Simulation summary

KCu4As2 (R-3m) by r2SCAN meta-GGA -> unit cell volume (hexagonal axes, Z = 3) 373.4 Å³
Ba2Te2SeS (P1) by MS0 -> unit cell volume 223.3 Å³, number of atoms in the cell 6
Au2HgGeTe2S2 (C2) by DFT (PBEsol) -> unit cell volume (Z = 2) 416.4 Å³
ScPd2Sb (Fm-3m) by mBEEF -> unit cell volume 279.8 Å³, number of atoms in the cell 16
diiron arsenide (P4/nmm, #129) by r2SCAN meta-GGA -> unit cell volume (6 atoms) 83.88 Å³, volume per atom 13.98 Å³
VTiO4 (Cmmm, #65) by r2SCAN meta-GGA -> unit cell volume 121.2 Å³, number of formula units Z 2, volume per atom 10.10 Å³
NbScMg2O6 (P4/mmm, #123) by PW91 -> unit cell volume 129.2 Å³, number of formula units Z 1, volume per atom 12.92 Å³
Ag3Ni2Zr (P6/mmm, #191) by HSE03 -> unit cell volume 100.4 Å³, number of formula units Z 1
Co2Ca (Fd-3m, #227) by r2SCAN meta-GGA -> unit cell volume 375.6 Å³, number of atoms in the cell 24
Ta3Nb2VC6 (C2/m) by r2SCAN meta-GGA -> unit cell volume (Z = 2) 260.4 Å³, volume per atom 10.85 Å³
Sn5Ge3Si4 (P3m1) by MACE-MPA-0 (machine-learned potential) -> unit cell volume 323.6 Å³, number of formula units Z 1
K2GaH5 (P4/mmm) by vdW-DF3-opt1 -> unit cell volume 117.6 Å³, number of atoms in the cell 8
AlB3SbAs3 (Pm) by DFT (PBEsol) -> unit cell volume (8 atoms) 134.1 Å³, volume per atom 16.76 Å³
Ga2InAsP2 (Cc, #9) by r2SCAN meta-GGA -> unit cell volume 545.6 Å³, number of formula units Z 4
NiZnGeO4 (P4122, #91) by r2SCAN+U -> unit cell volume 284.2 Å³, number of formula units Z 4
RbKFe2S4 (P-4m2) by r2SCAN meta-GGA -> unit cell volume 185.7 Å³, number of formula units Z 1, volume per atom 23.21 Å³
TiHfSi2S8 (I-4m2, #119) by DFT (PBEsol) -> unit cell volume (24 atoms) 472.3 Å³, volume per atom 19.68 Å³
HfSSe (P3m1, #156) by SevenNet-0+D3(BJ) (machine-learned potential) -> unit cell volume 67.44 Å³, number of formula units Z 1
indium (I4/mmm, #139) by revPBE -> unit cell volume (2 atoms) 55.95 Å³, volume per atom 27.98 Å³
Nb4GeSiN2 (P-6m2, #187) by N12 -> unit cell volume 107.8 Å³, number of formula units Z 1, volume per atom 13.48 Å³
thallium metaphosphate (Pnma, #62) by r2SCAN+rVV10 -> unit cell volume (Z = 4) 318.8 Å³, volume per atom 15.94 Å³
Mg2Sn2Pb4Te3S5 (P1, #1) by DFT (PBEsol) -> unit cell volume 431.6 Å³, number of formula units Z 1
gallium(III) telluride (Cm, #8) by DFT (PBEsol) -> unit cell volume 306.6 Å³, number of formula units Z 2, volume per atom 30.66 Å³
Mo2W3Ta2As2 (I4/mmm, #139) by r2SCAN+rVV10 -> unit cell volume 294.1 Å³, number of atoms in the cell 18